Computed values

crystal & space group & method & result \\
\hline
PaLiNaI6 & P-31c, no. 163 & r2SCAN+rVV10 & mean atoms-in-molecules (AIM) basin volume for Na 10.3 Å^3; mean atoms-in-molecules (AIM) basin volume for Li 4.2 Å^3; mean atoms-in-molecules (AIM) basin volume for Pa 22.4 Å^3; mean atoms-in-molecules (AIM) basin volume for I 51.4 Å^3 \\
ZrScCuSe4 & Imma, no. 74 & r2SCAN & mean atoms-in-molecules (AIM) basin volume for Cu 15.6 Å^3; mean atoms-in-molecules (AIM) basin volume for Sc 10.7 Å^3; mean atoms-in-molecules (AIM) basin volume for Zr 13.5 Å^3; mean atoms-in-molecules (AIM) basin volume for Se 30.8 Å^3 \\
Al4AgBa2Si3 & P-4m2, no. 115 & r2SCAN & mean atoms-in-molecules (AIM) basin volume for Ba 25.5 Å^3; mean atoms-in-molecules (AIM) basin volume for Ag 26.6 Å^3; mean atoms-in-molecules (AIM) basin volume for Al 12.0 Å^3; mean atoms-in-molecules (AIM) basin volume for Si 31.6 Å^3 \\
V4NiAuC2 & P-6m2 & r2SCAN & mean atoms-in-molecules (AIM) basin volume for V 9.1 Å^3; mean atoms-in-molecules (AIM) basin volume for Ni 15.6 Å^3; mean atoms-in-molecules (AIM) basin volume for Au 20.1 Å^3; mean atoms-in-molecules (AIM) basin volume for C 10.3 Å^3 \\
Bi2AcTl3Te6 & C2/m, no. 12 & r2SCAN+rVV10 & mean atoms-in-molecules (AIM) basin volume for Tl 32.3 Å^3; mean atoms-in-molecules (AIM) basin volume for Bi 27.2 Å^3; mean atoms-in-molecules (AIM) basin volume for Ac 27.7 Å^3; mean atoms-in-molecules (AIM) basin volume for Te 43.0 Å^3 \\
Zn2Lu & Imma, no. 74 & r2SCAN & mean atoms-in-molecules (AIM) basin volume for Lu 15.8 Å^3; mean atoms-in-molecules (AIM) basin volume for Zn 19.8 Å^3 \\
GaLaSr & Pnma, no. 62 & r2SCAN & mean atoms-in-molecules (AIM) basin volume for Sr 23.5 Å^3; mean atoms-in-molecules (AIM) basin volume for La 29.8 Å^3; mean atoms-in-molecules (AIM) basin volume for Ga 45.6 Å^3 \\
La6Sb3AsS2 & C2/m, no. 12 & r2SCAN+rVV10 & mean atoms-in-molecules (AIM) basin volume for La 23.7 Å^3; mean atoms-in-molecules (AIM) basin volume for Sb 42.2 Å^3; mean atoms-in-molecules (AIM) basin volume for As 35.7 Å^3; mean atoms-in-molecules (AIM) basin volume for S 31.2 Å^3 \\